Simulation summary

* GaYBr$_{6}$ [Fm$\bar{3}$m]: GGA-PBEsol Poisson's ratio from the Hill-averaged bulk and shear moduli 0.293, polycrystalline longitudinal sound velocity 3.971 km s⁻¹, shear sound speed (polycrystalline) 2.147 km s⁻¹, Debye temperature from elastic constants 214.8 K
* V$_{2}$Nb [Fd$\bar{3}$m]: GGA-PBEsol Poisson's ratio from the Hill-averaged bulk and shear moduli 0.431, polycrystalline longitudinal sound velocity 5.697 km s⁻¹, shear sound speed (polycrystalline) 1.981 km s⁻¹, Debye temperature from elastic constants 273.5 K
* IrV$_{7}$ [Im$\bar{3}$m]: DFT-LDA Poisson's ratio from the Hill-averaged bulk and shear moduli 0.386, polycrystalline longitudinal sound velocity 5.948 km s⁻¹, shear sound speed (polycrystalline) 2.564 km s⁻¹, Debye temperature from elastic constants 369.6 K
* LaCu4Pd [F-43m]: HSE06 hybrid DFT Poisson's ratio from the Hill-averaged bulk and shear moduli 0.343, polycrystalline longitudinal sound velocity 4.104 km s⁻¹, shear sound speed (polycrystalline) 2.006 km s⁻¹, Debye temperature from elastic constants 267.3 K
* RhLiAg$_{2}$H$_{6}$ [Fm$\bar{3}$m]: PET-OMAD-S (machine-learned potential) Poisson's ratio from the Hill-averaged bulk and shear moduli 0.407, polycrystalline longitudinal sound velocity 3.918 km s⁻¹, shear sound speed (polycrystalline) 1.554 km s⁻¹, Debye temperature from elastic constants 259.4 K
* A15 NiV$_{3}$: r2SCAN meta-GGA Poisson's ratio from the Hill-averaged bulk and shear moduli 0.293, polycrystalline longitudinal sound velocity 7.085 km s⁻¹, shear sound speed (polycrystalline) 3.831 km s⁻¹, Debye temperature from elastic constants 548.5 K
* cubic perovskite cesium calcium hydride: r2SCAN meta-GGA Poisson's ratio from the Hill-averaged bulk and shear moduli 0.174, polycrystalline longitudinal sound velocity 4.200 km s⁻¹, shear sound speed (polycrystalline) 2.637 km s⁻¹, Debye temperature from elastic constants 320.8 K
* HgInF$_{3}$ [Pm$\bar{3}$m]: vdW-DF-cx Poisson's ratio from the Hill-averaged bulk and shear moduli 0.407
* ZnTiF$_{6}$ (zinc hexafluorotitanate) [Fm$\bar{3}$m]: GGA-PBEsol Poisson's ratio from the Hill-averaged bulk and shear moduli 0.333, polycrystalline longitudinal sound velocity 6.564 km s⁻¹, shear sound speed (polycrystalline) 3.288 km s⁻¹, Debye temperature from elastic constants 449.2 K